Simulation summary

* BaVO3F [Pnma]: a learned potential, harmonic, on a structure that the potential relaxed and DFT didn't EZP (ML potential) 63.8 meV atom⁻¹, MLIP vibrational entropy S_vib at 298 K 132.0 J/(mol K)